r2SCAN+U run on CaMn(CO3)2 (space group #148) finished: percent change of axes for 1 percent of volume (a) = 0.19, percent change of axes for 1 percent of volume (c) = 0.63